Calculated properties

## hexagonal perovskite barium nickel trioxide
r2SCAN+rVV10 results
magnetic moment: 0.00 μB per formula unit

## triclinic Cu1 Mo11 O48 Ta12 (P1)
r2SCAN+U results
net moment per formula unit: 1.00 μB